{"formula": "TlCuSbTe3", "sg": "P21/m", "xc": "r²SCAN+rVV10", "unscreened plasma frequency [eV]": 2.07, "rms electron group velocity at EF [×10⁵ m/s]": 3.66, "product of electrical resistivity ρ and carrier mean free path λ [×10⁻¹⁶ Ω m²]": 44.2, "min. plasma freq. [eV]": 1.27, "largest intraband plasma frequency [eV]": 2.63, "product of bulk resistivity and mean free path (ρ0λ) along the optimal axis [×10⁻¹⁶ Ω m²]": 28.1}
{"formula": "TiNi4Zn3", "sg": "Pmma", "xc": "DFT (r2SCAN)", "unscreened plasma frequency [eV]": 3.50, "rms electron group velocity at EF [×10⁵ m/s]": 3.88, "product of electrical resistivity ρ and carrier mean free path λ [×10⁻¹⁶ Ω m²]": 16.5, "min. plasma freq. [eV]": 2.36, "largest intraband plasma frequency [eV]": 4.05, "product of bulk resistivity and mean free path (ρ0λ) along the optimal axis [×10⁻¹⁶ Ω m²]": 12.8}
{"formula": "La5ScMg2", "sg": "I4/mmm", "xc": "DFT (r2SCAN)", "unscreened plasma frequency [eV]": 2.55, "rms electron group velocity at EF [×10⁵ m/s]": 2.67, "product of electrical resistivity ρ and carrier mean free path λ [×10⁻¹⁶ Ω m²]": 22.7, "min. plasma freq. [eV]": 2.32, "largest intraband plasma frequency [eV]": 2.65, "product of bulk resistivity and mean free path (ρ0λ) along the optimal axis [×10⁻¹⁶ Ω m²]": 21.8}
{"formula": "ScZr9O20", "sg": "P1", "xc": "DFT (r2SCAN)", "unscreened plasma frequency [eV]": 0.81, "rms electron group velocity at EF [×10⁵ m/s]": 1.16, "product of electrical resistivity ρ and carrier mean free path λ [×10⁻¹⁶ Ω m²]": 98.7, "min. plasma freq. [eV]": 0.45, "largest intraband plasma frequency [eV]": 1.22, "product of bulk resistivity and mean free path (ρ0λ) along the optimal axis [×10⁻¹⁶ Ω m²]": 48.1}
{"formula": "Cu5Au", "sg": "Cmmm", "xc": "DFT (r2SCAN)", "unscreened plasma frequency [eV]": 7.93, "rms electron group velocity at EF [×10⁵ m/s]": 10.1, "product of electrical resistivity ρ and carrier mean free path λ [×10⁻¹⁶ Ω m²]": 8.39, "min. plasma freq. [eV]": 7.72, "largest intraband plasma frequency [eV]": 8.31, "product of bulk resistivity and mean free path (ρ0λ) along the optimal axis [×10⁻¹⁶ Ω m²]": 7.97}
{"formula": "Mn2Au3Zn", "sg": "Cmmm", "xc": "DFT (r2SCAN)", "unscreened plasma frequency [eV]": 5.97, "rms electron group velocity at EF [×10⁵ m/s]": 8.32, "product of electrical resistivity ρ and carrier mean free path λ [×10⁻¹⁶ Ω m²]": 12.0, "min. plasma freq. [eV]": 5.58, "largest intraband plasma frequency [eV]": 6.17, "product of bulk resistivity and mean free path (ρ0λ) along the optimal axis [×10⁻¹⁶ Ω m²]": 11.2}
{"formula": "SrCaMgIn", "sg": "F-43m", "xc": "DFT (r2SCAN)", "unscreened plasma frequency [eV]": 4.39, "rms electron group velocity at EF [×10⁵ m/s]": 6.70, "product of electrical resistivity ρ and carrier mean free path λ [×10⁻¹⁶ Ω m²]": 17.5}
{"formula": "Ag5In", "sg": "Amm2", "xc": "DFT (r2SCAN)", "unscreened plasma frequency [eV]": 7.00, "rms electron group velocity at EF [×10⁵ m/s]": 11.7, "product of electrical resistivity ρ and carrier mean free path λ [×10⁻¹⁶ Ω m²]": 12.5, "min. plasma freq. [eV]": 6.56, "largest intraband plasma frequency [eV]": 7.69, "product of bulk resistivity and mean free path (ρ0λ) along the optimal axis [×10⁻¹⁶ Ω m²]": 10.7}
{"formula": "NbIrPd", "sg": "Cmcm", "xc": "DFT (r2SCAN)", "unscreened plasma frequency [eV]": 4.42, "rms electron group velocity at EF [×10⁵ m/s]": 5.63, "product of electrical resistivity ρ and carrier mean free path λ [×10⁻¹⁶ Ω m²]": 14.9, "min. plasma freq. [eV]": 2.73, "largest intraband plasma frequency [eV]": 5.60, "product of bulk resistivity and mean free path (ρ0λ) along the optimal axis [×10⁻¹⁶ Ω m²]": 9.19}
{"formula": "LaY3In4", "sg": "Pmma", "xc": "DFT (r2SCAN)", "unscreened plasma frequency [eV]": 2.89, "rms electron group velocity at EF [×10⁵ m/s]": 4.33, "product of electrical resistivity ρ and carrier mean free path λ [×10⁻¹⁶ Ω m²]": 30.5, "min. plasma freq. [eV]": 2.74, "largest intraband plasma frequency [eV]": 3.11, "product of bulk resistivity and mean free path (ρ0λ) along the optimal axis [×10⁻¹⁶ Ω m²]": 26.7}
{"formula": "Ca2CuGa3", "sg": "Pmm2", "xc": "DFT (r2SCAN)", "unscreened plasma frequency [eV]": 5.39, "rms electron group velocity at EF [×10⁵ m/s]": 7.71, "product of electrical resistivity ρ and carrier mean free path λ [×10⁻¹⁶ Ω m²]": 13.7, "min. plasma freq. [eV]": 3.92, "largest intraband plasma frequency [eV]": 7.09, "product of bulk resistivity and mean free path (ρ0λ) along the optimal axis [×10⁻¹⁶ Ω m²]": 8.69}
{"formula": "SrMgAu4Sn2", "sg": "R-3m", "xc": "DFT (r2SCAN)", "unscreened plasma frequency [eV]": 4.55, "rms electron group velocity at EF [×10⁵ m/s]": 7.54, "product of electrical resistivity ρ and carrier mean free path λ [×10⁻¹⁶ Ω m²]": 19.2, "min. plasma freq. [eV]": 2.68, "largest intraband plasma frequency [eV]": 5.25, "product of bulk resistivity and mean free path (ρ0λ) along the optimal axis [×10⁻¹⁶ Ω m²]": 15.0}
{"formula": "SrY4In5", "sg": "P4/mmm", "xc": "DFT (r2SCAN)", "unscreened plasma frequency [eV]": 3.53, "rms electron group velocity at EF [×10⁵ m/s]": 4.79, "product of electrical resistivity ρ and carrier mean free path λ [×10⁻¹⁶ Ω m²]": 22.5, "min. plasma freq. [eV]": 2.62, "largest intraband plasma frequency [eV]": 3.91, "product of bulk resistivity and mean free path (ρ0λ) along the optimal axis [×10⁻¹⁶ Ω m²]": 18.1}
{"formula": "Ba2Zn3In5", "sg": "P-4m2", "xc": "DFT (r2SCAN)", "unscreened plasma frequency [eV]": 4.50, "rms electron group velocity at EF [×10⁵ m/s]": 7.24, "product of electrical resistivity ρ and carrier mean free path λ [×10⁻¹⁶ Ω m²]": 18.9, "min. plasma freq. [eV]": 3.70, "largest intraband plasma frequency [eV]": 4.85, "product of bulk resistivity and mean free path (ρ0λ) along the optimal axis [×10⁻¹⁶ Ω m²]": 15.8}
{"formula": "Tb3Co3Ga", "sg": "Cmcm", "xc": "DFT (r2SCAN)", "unscreened plasma frequency [eV]": 2.69, "rms electron group velocity at EF [×10⁵ m/s]": 3.13, "product of electrical resistivity ρ and carrier mean free path λ [×10⁻¹⁶ Ω m²]": 23.4, "min. plasma freq. [eV]": 2.01, "largest intraband plasma frequency [eV]": 3.33, "product of bulk resistivity and mean free path (ρ0λ) along the optimal axis [×10⁻¹⁶ Ω m²]": 15.7}
{"formula": "ordered ZrCu2Ga0.5Al0.5", "sg": "P-3m1", "xc": "DFT (r2SCAN)", "unscreened plasma frequency [eV]": 3.72, "rms electron group velocity at EF [×10⁵ m/s]": 4.61, "product of electrical resistivity ρ and carrier mean free path λ [×10⁻¹⁶ Ω m²]": 17.3, "min. plasma freq. [eV]": 3.60, "largest intraband plasma frequency [eV]": 3.77, "product of bulk resistivity and mean free path (ρ0λ) along the optimal axis [×10⁻¹⁶ Ω m²]": 15.5}
{"formula": "Sc2Fe", "sg": "I4/mmm", "xc": "DFT (r2SCAN)", "unscreened plasma frequency [eV]": 1.85, "rms electron group velocity at EF [×10⁵ m/s]": 2.82, "product of electrical resistivity ρ and carrier mean free path λ [×10⁻¹⁶ Ω m²]": 44.7, "min. plasma freq. [eV]": 1.22, "largest intraband plasma frequency [eV]": 2.69, "product of bulk resistivity and mean free path (ρ0λ) along the optimal axis [×10⁻¹⁶ Ω m²]": 22.9}
{"formula": "Ca3Ir2B", "sg": "C2/c", "xc": "DFT (r2SCAN)", "unscreened plasma frequency [eV]": 3.22, "rms electron group velocity at EF [×10⁵ m/s]": 4.69, "product of electrical resistivity ρ and carrier mean free path λ [×10⁻¹⁶ Ω m²]": 23.9, "min. plasma freq. [eV]": 2.05, "largest intraband plasma frequency [eV]": 4.67, "product of bulk resistivity and mean free path (ρ0λ) along the optimal axis [×10⁻¹⁶ Ω m²]": 12.4}
{"formula": "Ca2Zn7", "sg": "R-3m", "xc": "DFT (r2SCAN)", "unscreened plasma frequency [eV]": 4.72, "rms electron group velocity at EF [×10⁵ m/s]": 7.14, "product of electrical resistivity ρ and carrier mean free path λ [×10⁻¹⁶ Ω m²]": 16.6, "min. plasma freq. [eV]": 3.69, "largest intraband plasma frequency [eV]": 5.16, "product of bulk resistivity and mean free path (ρ0λ) along the optimal axis [×10⁻¹⁶ Ω m²]": 14.2}
{"formula": "Ni2SiP", "sg": "Pmmn", "xc": "DFT (r2SCAN)", "unscreened plasma frequency [eV]": 5.81, "rms electron group velocity at EF [×10⁵ m/s]": 5.08, "product of electrical resistivity ρ and carrier mean free path λ [×10⁻¹⁶ Ω m²]": 8.87, "min. plasma freq. [eV]": 5.23, "largest intraband plasma frequency [eV]": 6.63, "product of bulk resistivity and mean free path (ρ0λ) along the optimal axis [×10⁻¹⁶ Ω m²]": 7.14}
{"formula": "Mg5PtAg4", "sg": "P4/mmm", "xc": "DFT (r2SCAN)", "unscreened plasma frequency [eV]": 7.46, "rms electron group velocity at EF [×10⁵ m/s]": 11.4, "product of electrical resistivity ρ and carrier mean free path λ [×10⁻¹⁶ Ω m²]": 10.4, "min. plasma freq. [eV]": 7.26, "largest intraband plasma frequency [eV]": 7.56, "product of bulk resistivity and mean free path (ρ0λ) along the optimal axis [×10⁻¹⁶ Ω m²]": 9.77}
{"formula": "Ca2MgAg3Al4", "sg": "P-4m2", "xc": "DFT (r2SCAN)", "unscreened plasma frequency [eV]": 6.09, "rms electron group velocity at EF [×10⁵ m/s]": 8.07, "product of electrical resistivity ρ and carrier mean free path λ [×10⁻¹⁶ Ω m²]": 11.0, "min. plasma freq. [eV]": 5.46, "largest intraband plasma frequency [eV]": 6.37, "product of bulk resistivity and mean free path (ρ0λ) along the optimal axis [×10⁻¹⁶ Ω m²]": 9.85}
{"formula": "Mg3Rh4Ge", "sg": "P4/mmm", "xc": "DFT (r2SCAN)", "unscreened plasma frequency [eV]": 5.69, "rms electron group velocity at EF [×10⁵ m/s]": 7.59, "product of electrical resistivity ρ and carrier mean free path λ [×10⁻¹⁶ Ω m²]": 12.1, "min. plasma freq. [eV]": 5.20, "largest intraband plasma frequency [eV]": 5.92, "product of bulk resistivity and mean free path (ρ0λ) along the optimal axis [×10⁻¹⁶ Ω m²]": 11.1}
{"formula": "Fe5IrAl6", "sg": "Cmmm", "xc": "DFT (r2SCAN)", "unscreened plasma frequency [eV]": 2.63, "rms electron group velocity at EF [×10⁵ m/s]": 3.26, "product of electrical resistivity ρ and carrier mean free path λ [×10⁻¹⁶ Ω m²]": 28.3, "min. plasma freq. [eV]": 2.17, "largest intraband plasma frequency [eV]": 2.97, "product of bulk resistivity and mean free path (ρ0λ) along the optimal axis [×10⁻¹⁶ Ω m²]": 23.4}
{"formula": "TaNi2Te2Se", "sg": "P21/m", "xc": "r²SCAN+rVV10", "unscreened plasma frequency [eV]": 2.19, "rms electron group velocity at EF [×10⁵ m/s]": 3.33, "product of electrical resistivity ρ and carrier mean free path λ [×10⁻¹⁶ Ω m²]": 37.4, "min. plasma freq. [eV]": 0.74, "largest intraband plasma frequency [eV]": 3.49, "product of bulk resistivity and mean free path (ρ0λ) along the optimal axis [×10⁻¹⁶ Ω m²]": 15.2}
{"formula": "RbCoOsP2", "sg": "I-4m2", "xc": "DFT (r2SCAN)", "unscreened plasma frequency [eV]": 2.61, "rms electron group velocity at EF [×10⁵ m/s]": 4.11, "product of electrical resistivity ρ and carrier mean free path λ [×10⁻¹⁶ Ω m²]": 31.1, "min. plasma freq. [eV]": 0.86, "largest intraband plasma frequency [eV]": 3.14, "product of bulk resistivity and mean free path (ρ0λ) along the optimal axis [×10⁻¹⁶ Ω m²]": 21.8}
{"formula": "Mg3In6Sn2", "sg": "P1", "xc": "DFT (r2SCAN)", "unscreened plasma frequency [eV]": 5.79, "rms electron group velocity at EF [×10⁵ m/s]": 8.78, "product of electrical resistivity ρ and carrier mean free path λ [×10⁻¹⁶ Ω m²]": 13.7, "min. plasma freq. [eV]": 5.11, "largest intraband plasma frequency [eV]": 6.41, "product of bulk resistivity and mean free path (ρ0λ) along the optimal axis [×10⁻¹⁶ Ω m²]": 11.6}
{"formula": "Ni2Te3Se", "sg": "C2/m", "xc": "r²SCAN+rVV10", "unscreened plasma frequency [eV]": 4.14, "rms electron group velocity at EF [×10⁵ m/s]": 5.42, "product of electrical resistivity ρ and carrier mean free path λ [×10⁻¹⁶ Ω m²]": 16.6, "min. plasma freq. [eV]": 4.03, "largest intraband plasma frequency [eV]": 4.24, "product of bulk resistivity and mean free path (ρ0λ) along the optimal axis [×10⁻¹⁶ Ω m²]": 15.9}
{"formula": "Co3Ni", "sg": "Pm-3m", "xc": "DFT (r2SCAN)", "unscreened plasma frequency [eV]": 7.34, "rms electron group velocity at EF [×10⁵ m/s]": 5.35, "product of electrical resistivity ρ and carrier mean free path λ [×10⁻¹⁶ Ω m²]": 6.65, "transport spin polarisation [%]": 56}
{"formula": "Cm2Rh3Cu", "sg": "R-3m", "xc": "DFT (r2SCAN)", "unscreened plasma frequency [eV]": 3.84, "rms electron group velocity at EF [×10⁵ m/s]": 3.55, "product of electrical resistivity ρ and carrier mean free path λ [×10⁻¹⁶ Ω m²]": 12.5, "min. plasma freq. [eV]": 3.79, "largest intraband plasma frequency [eV]": 3.95, "product of bulk resistivity and mean free path (ρ0λ) along the optimal axis [×10⁻¹⁶ Ω m²]": 12.2}
{"formula": "K3MnPu2Se6", "sg": "C2/m", "xc": "r²SCAN+rVV10", "unscreened plasma frequency [eV]": 0.41, "rms electron group velocity at EF [×10⁵ m/s]": 0.91, "product of electrical resistivity ρ and carrier mean free path λ [×10⁻¹⁶ Ω m²]": 301, "min. plasma freq. [eV]": 0.10, "largest intraband plasma frequency [eV]": 0.63, "product of bulk resistivity and mean free path (ρ0λ) along the optimal axis [×10⁻¹⁶ Ω m²]": 135}
{"formula": "Sr2GaSi3", "sg": "Pmm2", "xc": "DFT (r2SCAN)", "unscreened plasma frequency [eV]": 4.25, "rms electron group velocity at EF [×10⁵ m/s]": 6.41, "product of electrical resistivity ρ and carrier mean free path λ [×10⁻¹⁶ Ω m²]": 18.6, "min. plasma freq. [eV]": 2.82, "largest intraband plasma frequency [eV]": 5.46, "product of bulk resistivity and mean free path (ρ0λ) along the optimal axis [×10⁻¹⁶ Ω m²]": 12.2}